Calculations on CrNi2Ir [P4/mmm, No. 123] with r2SCAN yield a ħω_p of 5.39 eV, a Fermi-surface rms average of vF of 3.67 ×10⁵ m/s, a product of resistivity and mean free path of 7.00 ×10⁻¹⁶ Ω m², a minimum plasma frequency of 5.14 eV, a maximum Drude plasma frequency of 5.84 eV and a product of bulk resistivity and mean free path (ρ0λ) along the optimal axis of 5.81 ×10⁻¹⁶ Ω m².
With r2SCAN+rVV10, we obtain for La4SbNSe2 [Cmcm, No. 63] a ħω_p of 2.07 eV, a Fermi-surface rms average of vF of 2.90 ×10⁵ m/s, a product of resistivity and mean free path of 34.6 ×10⁻¹⁶ Ω m², a minimum plasma frequency of 1.41 eV, a maximum Drude plasma frequency of 2.39 eV and a product of bulk resistivity and mean free path (ρ0λ) along the optimal axis of 27.2 ×10⁻¹⁶ Ω m².
With r2SCAN, we obtain for CaAgZn5 [Pnma] a ħω_p of 3.15 eV, a Fermi-surface rms average of vF of 5.46 ×10⁵ m/s, a product of resistivity and mean free path of 29.8 ×10⁻¹⁶ Ω m², a minimum plasma frequency of 2.97 eV, a maximum Drude plasma frequency of 3.38 eV and a product of bulk resistivity and mean free path (ρ0λ) along the optimal axis of 26.8 ×10⁻¹⁶ Ω m².
Calculations on TaV4Al3 [Pmmm, No. 47] with r2SCAN yield a ħω_p of 2.16 eV, a Fermi-surface rms average of vF of 2.24 ×10⁵ m/s, a product of resistivity and mean free path of 25.4 ×10⁻¹⁶ Ω m², a minimum plasma frequency of 0.85 eV, a maximum Drude plasma frequency of 2.74 eV and a product of bulk resistivity and mean free path (ρ0λ) along the optimal axis of 16.0 ×10⁻¹⁶ Ω m².
Calculations on CaLa2Ag6 [P6/mmm, No. 191] with r2SCAN yield a ħω_p of 4.28 eV, a Fermi-surface rms average of vF of 4.85 ×10⁵ m/s, a product of resistivity and mean free path of 14.0 ×10⁻¹⁶ Ω m², a minimum plasma frequency of 3.77 eV, a maximum Drude plasma frequency of 4.51 eV and a product of bulk resistivity and mean free path (ρ0λ) along the optimal axis of 13.1 ×10⁻¹⁶ Ω m².
Calculations on Sr2RhIrO6 [C2/m, No. 12] with r2SCAN yield a ħω_p of 1.14 eV, a Fermi-surface rms average of vF of 1.72 ×10⁵ m/s, a product of resistivity and mean free path of 74.3 ×10⁻¹⁶ Ω m², a minimum plasma frequency of 0.30 eV, a maximum Drude plasma frequency of 1.56 eV and a product of bulk resistivity and mean free path (ρ0λ) along the optimal axis of 38.9 ×10⁻¹⁶ Ω m².
With r2SCAN, we obtain for BaEuAu2 [Pmn2_1, No. 31] a ħω_p of 2.35 eV, a Fermi-surface rms average of vF of 3.09 ×10⁵ m/s, a product of resistivity and mean free path of 30.5 ×10⁻¹⁶ Ω m², a minimum plasma frequency of 1.92 eV, a maximum Drude plasma frequency of 2.65 eV and a product of bulk resistivity and mean free path (ρ0λ) along the optimal axis of 24.1 ×10⁻¹⁶ Ω m².
Calculations on Yb2Pd3AuSi4 [P-4m2, No. 115] with r2SCAN yield a ħω_p of 4.18 eV, a Fermi-surface rms average of vF of 4.37 ×10⁵ m/s, a product of resistivity and mean free path of 13.5 ×10⁻¹⁶ Ω m², a minimum plasma frequency of 3.90 eV, a maximum Drude plasma frequency of 4.31 eV and a product of bulk resistivity and mean free path (ρ0λ) along the optimal axis of 13.2 ×10⁻¹⁶ Ω m².
Calculations on Sc2Ni3Si [P6_3/mmc, No. 194] with r2SCAN yield a ħω_p of 3.06 eV, a Fermi-surface rms average of vF of 3.35 ×10⁵ m/s, a product of resistivity and mean free path of 19.4 ×10⁻¹⁶ Ω m², a minimum plasma frequency of 2.41 eV, a maximum Drude plasma frequency of 4.05 eV and a product of bulk resistivity and mean free path (ρ0λ) along the optimal axis of 13.3 ×10⁻¹⁶ Ω m².
Calculations on SrScMg2In4 [R-3m, No. 166] with r2SCAN yield a ħω_p of 3.51 eV, a Fermi-surface rms average of vF of 5.54 ×10⁵ m/s, a product of resistivity and mean free path of 23.4 ×10⁻¹⁶ Ω m², a minimum plasma frequency of 3.06 eV, a maximum Drude plasma frequency of 3.72 eV and a product of bulk resistivity and mean free path (ρ0λ) along the optimal axis of 21.2 ×10⁻¹⁶ Ω m².
Calculations on FeCuSb6 [C2/m] with r2SCAN yield a ħω_p of 2.33 eV, a Fermi-surface rms average of vF of 3.91 ×10⁵ m/s, a product of resistivity and mean free path of 38.4 ×10⁻¹⁶ Ω m², a minimum plasma frequency of 2.15 eV, a maximum Drude plasma frequency of 2.49 eV and a product of bulk resistivity and mean free path (ρ0λ) along the optimal axis of 33.1 ×10⁻¹⁶ Ω m².
Calculations on TlCe4S8 [C2/m, No. 12] with r2SCAN+rVV10 yield a ħω_p of 0.12 eV, a Fermi-surface rms average of vF of 0.12 ×10⁵ m/s, a product of resistivity and mean free path of 411 ×10⁻¹⁶ Ω m², a minimum plasma frequency of 0.04 eV, a maximum Drude plasma frequency of 0.16 eV and a product of bulk resistivity and mean free path (ρ0λ) along the optimal axis of 258 ×10⁻¹⁶ Ω m².